1. MnSiB in Fdd2, orthorhombic: r2SCAN meta-GGA unit cell volume 217.4 Å³, number of atoms in the cell 24
2. VRuO₄ in Cmmm, orthorhombic: DFT (PBE) conventional cell volume 122.9 Å³, number of formula units Z 2
3. LuCu₄Ga in F-43m, cubic: r2SCAN meta-GGA cell volume V (24 atoms) 339.1 Å³
4. NiAs-type ScTe in P63/mmc: HSE06 hybrid DFT cell volume 101.3 Å³, number of atoms in the cell 4
5. CaCo5P3 in Cmcm: r2SCAN meta-GGA unit cell volume 456.5 Å³, number of formula units Z 4
6. YTa₄₄B₉₀ in C2/m, monoclinic: r2SCAN meta-GGA volume of the conventional unit cell 2473 Å³, number of formula units Z 2
7. Pr₄Mn₃GeO₁₂ in P-1, triclinic: r2SCAN+U volume of the unit cell 486.4 Å³, number of formula units Z 2
8. KFe₂(PO₄)₂ in P2₁/c, monoclinic: r2SCAN+U conventional cell volume (Z = 4) 656.8 Å³, volume per atom 12.63 Å³
9. CoCuAl in I4mm: DFT (PBEsol) conventional cell volume 69.19 Å³, number of atoms in the cell 6
10. LiZnGe in P63/mmc: OFR2 unit-cell volume 93.48 Å³, number of atoms in the cell 6
11. Ba₃ZrO₅ in Immm, orthorhombic: r2SCAN meta-GGA cell volume 325.8 Å³, number of atoms in the cell 18
12. LaThNi₂ in Pmmn, orthorhombic: r2SCAN+rVV10 unit cell volume 174.7 Å³, number of atoms in the cell 8